DFT results

We ran r2SCAN on NiPd5Au4 [P4/mmm] and found that its unsigned on-site spin magnetic moment (Ni, w/ SOC) is 1.12 Bohr magnetons.